HSE gives cubic PdSn2 (Fm-3m, No. 225) (+1.5% uniaxial deformation along [001]) (remark: doubtful: the k-mesh, or the interpolation on it, may be too coarse) a min. optical phonon freq. at Γ (imag. as negative) of 121.2 cm⁻¹.